Computed values

Cu₂MgTiSe₄ [I4̄2m, No. 121] / r2SCAN (remark: signs depend on the cell's orientation) / linear EO (Pockels) coefficient r63: 5.09 pm/V / linear EO (Pockels) coefficient r41: 4.67 pm/V
mullite-type Al₅O₆(BO₃) / r2SCAN (remark: signs depend on the cell's orientation) / linear EO (Pockels) coefficient r23: -0.46 pm/V / linear EO (Pockels) coefficient r13: 0.31 pm/V / linear EO (Pockels) coefficient r51: 0.30 pm/V / linear EO (Pockels) coefficient r42: -0.18 pm/V / linear EO (Pockels) coefficient r33: 0.03 pm/V
W₂MoTe₆ [P3m1, No. 156] / r2SCAN and r2SCAN+rVV10 (remark: signs depend on the cell's orientation) / linear EO (Pockels) coefficient r33: -0.36 pm/V / linear EO (Pockels) coefficient r22: -0.07 pm/V / linear EO (Pockels) coefficient r51: 0.04 pm/V / linear EO (Pockels) coefficient r13: 0.02 pm/V
Sn3GeO5 [P21] / r2SCAN (remark: signs depend on the cell's orientation) / linear EO (Pockels) coefficient r63: 5.04 pm/V / linear EO (Pockels) coefficient r61: 4.45 pm/V / linear EO (Pockels) coefficient r41: 1.44 pm/V / linear EO (Pockels) coefficient r43: 0.96 pm/V / linear EO (Pockels) coefficient r22: 0.94 pm/V / linear EO (Pockels) coefficient r52: -0.86 pm/V
BaSrAg₂S₂F₂ [P4mm, No. 99] / r2SCAN (remark: signs depend on the cell's orientation) / linear EO (Pockels) coefficient r33: -1.09 pm/V / linear EO (Pockels) coefficient r13: 0.95 pm/V / linear EO (Pockels) coefficient r51: -0.64 pm/V
MgTa2O6 [Pmn21] / r2SCAN (remark: signs depend on the cell's orientation) / linear EO (Pockels) coefficient r33: -16.1 pm/V / linear EO (Pockels) coefficient r42: -8.21 pm/V / linear EO (Pockels) coefficient r23: -3.82 pm/V / linear EO (Pockels) coefficient r51: 1.05 pm/V / linear EO (Pockels) coefficient r13: 0.12 pm/V
4H-AlN [P6₃mc, No. 186] / r2SCAN (remark: signs depend on the cell's orientation) / linear EO (Pockels) coefficient r33: -1.74 pm/V / linear EO (Pockels) coefficient r13: 0.59 pm/V / linear EO (Pockels) coefficient r51: 0.48 pm/V
Sn₂(PO₄)Cl [Ama2, No. 40] / r2SCAN (remark: signs depend on the cell's orientation) / linear EO (Pockels) coefficient r23: -5.24 pm/V / linear EO (Pockels) coefficient r13: -2.07 pm/V / linear EO (Pockels) coefficient r51: 1.61 pm/V / linear EO (Pockels) coefficient r33: -0.78 pm/V / linear EO (Pockels) coefficient r42: -0.06 pm/V